First-principles data

| Compound | Space group | Functional | Shear modulus [GPa] | Young's modulus [GPa] |
|---|---|---|---|---|
| monoclinic Tl2(OH)Cl | P21/m | vdW-DF-cx | 5.3 | 14.6 |
| cubic TaRe3 | Fm-3m | DFT-r2SCAN | 137 | 361 |
| hexagonal WReB4 | P-6m2 | DFT-PBE | 255.4 | 607 |
| orthorhombic ScNiSi2 | Immm | DFT-r2SCAN | 78.4 | 197 |
| orthorhombic Zr2FeNiGa2 | Pmn21 | DFT-PBE | 42 | 114 |
| rhombohedral NiMnAl2O6 | R-3 | r2SCAN+U | 129.8 | 327 |
| Li2PS3 | P-31m | DFT-r2SCAN | 27 | 66 |
| tetragonal CsInSnTe4 | I-4 | r2SCAN+rVV10 | 3.6 | 9.9 |